First-principles data

PbTi4(PO4)6 (space group R-3)
functional: r2SCAN meta-GGA
CBM effective mass: 18.00 m₀

LaSiO (space group R-3m)
functional: DFT (PBEsol)
CBM effective mass: 0.32 m₀

Cs2SeF2Br4 (space group I4/mmm)
functional: rMS-RPBEl
CBM effective mass: 1.22 m₀

SrCaSn2Te2S2 (space group P2/m)
functional: HSE06 hybrid DFT
CBM effective mass: 0.27 m₀

RbCeCr2O8 (space group C2/m)
functional: r2SCAN+U
CBM effective mass: 1.90 m₀

Na3Sr3GaAs4 (space group P63mc)
functional: r2SCAN+rVV10
CBM effective mass: 0.23 m₀

Hf2SnGeO8 (space group Cmmm)
functional: DFT-LDA
CBM effective mass: 0.34 m₀

C16H4Cl4N4 (space group P-1), at 4 gigapascals
functional: SG4
CBM effective mass: 1.42 m₀

HgNiOsO6 (space group P312)
functional: r2SCAN+U
CBM effective mass: 0.92 m₀

Sr5As3F (space group I4/mcm)
functional: r2SCAN+rVV10
CBM effective mass: 0.27 m₀

CsRbSe (space group F-43m)
functional: r2SCAN meta-GGA
CBM effective mass: 0.34 m₀